Calculations on Zr2VCr [R-3m] with MACE-MPA-0 (machine-learned potential) yield an elastic constant C44 of 38.87 GPa, a highest zone-centre vibration of the computed cell of 169.5 cm⁻¹, a Poisson's ratio (Hill average) of 0.351, a longitudinal speed of sound in a polycrystal of 4.474 km/s, a transverse speed of sound in a polycrystal of 2.144 km/s and an elastic Debye temperature of 274.0 K.